Zn2MgO3 (Cm, #8) | SevenNet-l3i5 (machine-learned potential) | cell volume: 296.4 Å³ | number of atoms in the cell: 24 | volume per atom: 12.35 Å³
Al2Cd3ZnSr2Si2 (C2, #5) | r²SCAN+D3(BJ) | cell volume: 437.1 Å³ | number of formula units Z: 2